Calculated properties

TlCuSb2Te4 (space group R3m, No. 160), temperature: 600 by self-consistent phonons (a learned potential corrected by r2SCAN, on DFT's structure as the potential relaxed it when warm) => lowest static mode wavenumber in the superlattice at 600 K from SCPH using an r2SCAN-corrected machine-learned force field 6 cm⁻¹, SCPH static frequency of the lowest cell-doubling phonon at 600 K with an r2SCAN-corrected MLIP 6 cm⁻¹, static frequency of the lowest-lying zone-centre optic mode at 600 K by SCPH with an interatomic potential corrected to the r2SCAN level 9 cm⁻¹, static frequency of the lowest zone-center optical phonon, if polar, at 600 K (SCPH, r2SCAN-corrected potential) 9 cm⁻¹, degree of anharmonicity at 600 K (SCPH, machine-learned potential corrected to r2SCAN) 0.51, SCPH atomic volume at 600 K using an r2SCAN-corrected potential 32.49 Å³ per atom